{"compound": "tetragonal ScCo₂BSi (100) surface", "space_group": "I4mm", "system": "3.6 Å slab", "method": "r2SCAN meta-GGA", "density of electronic states g(E) within roughly 0.2 eV on either side of the Fermi level [states/eV per atom]": 0.526}
{"compound": "tetragonal NbP(001) on cubic LaZn(100)", "method": "r2SCAN+rVV10", "closest atomic contact across the interface [Å]": 2.54}
{"compound": "monoclinic K₂HfSe₃", "space_group": "C2/m", "method": "r2SCAN+rVV10 shifted to the HSE06 gap", "direct absorption edge (α = 1 μm⁻¹) [eV]": 3.09, "calculated energy difference ΔE (absorption onset minus band gap) [eV]": 0.26, "direct absorption edge (α = 10 μm⁻¹) [eV]": 3.16, "linear absorption coefficient (direct transitions, 589 nm) [per μm]": 0.00, "ideal solar conversion efficiency of a 0.5 micron thick PV cell without phonon-assisted absorption [%]": 3.3}
{"compound": "tetragonal SrCaZnN₂", "space_group": "I4mm", "method": "HSE06 with spin–orbit coupling", "Seebeck coefficient α at 900 K without doping [μV K⁻¹]": -75}
{"compound": "ScCoZn3", "space_group": "P-1", "method": "r2SCAN meta-GGA", "d ln M/d ln V": 4.27, "bulk modulus [GPa]": 92.0}
{"compound": "monoclinic Y₄AsPS₂", "space_group": "P2/m", "method": "r2SCAN meta-GGA", "Y–P nearest-neighbor distance [Å]": 2.78, "Y–S nearest-neighbor distance [Å]": 2.82, "Y–As nearest-neighbor distance [Å]": 2.83}
{"compound": "orthorhombic TaWN₂ (110) surface", "space_group": "Cmc2₁", "system": "12.2 Å slab", "method": "HISS", "remark": "doubtful: it includes the strain energy of another functional's geometry", "γ_surf [J/m2]": 2.35}
{"compound": "orthorhombic CsAlSiO₄", "space_group": "Pna2₁", "system": "at T = 300 K", "method": "r2SCAN meta-GGA", "median speed of heat-carrying phonons along the highest-κ direction [km/s]": 2.5}
{"compound": "monoclinic Bi₂O₃(111̄)/rhombohedral YOF(0001) stack", "method": "r2SCAN+rVV10 with HSE06 band edges", "band offset VBM(Bi₂O₃) − VBM(YOF) [eV]": 1.34}
{"compound": "orthorhombic Rh₅Sn", "space_group": "Cmmm", "method": "HISS", "density of electronic states g(E) within roughly 0.4 eV on either side of the Fermi level [states/eV per atom]": 0.651}
{"compound": "hexagonal ErPt₂Ga", "space_group": "P6₃/mmc", "method": "r2SCAN meta-GGA", "E_f [eV per atom]": -1.18}
{"compound": "CoPt4Fe3", "space_group": "I4/mmm", "method": "DFT (PBEsol)", "remark": "not the ground state; doubtful", "net magnetic moment μ [μB/atom]": 1.47}